Simulation summary

r²SCAN predicts that Be4PN2 (#227) has a conventional cell volume of 494.5 Å³ and a number of formula units Z of 8. GGA-PBEsol gives CuAu2Zn (#99) a conventional cell volume (4 atoms) of 59.06 Å³.